Calculated properties

formula  space group  method  ε_1 at 633 nm  imaginary part of the relative permittivity at 633 nm
hexagonal YRhBi  P6̄2m  DFT (r2SCAN)  8.0  13
Mg2RuGa3  Cmcm  DFT (r2SCAN)  6.7  20
rhombohedral SrSn₂As₂  R3̄m  r²SCAN+rVV10  17  14
cubic In₇Ga  Fm3̄m  DFT (r2SCAN)  -43  16